DFT results

Ba2OTe (P3m1)
functional: MACE-MPA-0 (machine-learned potential)
unit-cell volume (Z = 1): 161.6 Å³

Au2Ba3PtSb3 (R32, no. 155)
functional: r2SCAN meta-GGA
unit-cell volume (hexagonal axes, Z = 3): 836.3 Å³